First-principles data

Calculations on FeAlO3 (C2/m) with LDA+U, by the generalised Bloch theorem yield a gain of a spin spiral over the lowest collinear order, by the generalised Bloch theorem of 11.5 meV per magnetic atom and a period of the spin spiral, by the generalised Bloch theorem of 11 Å.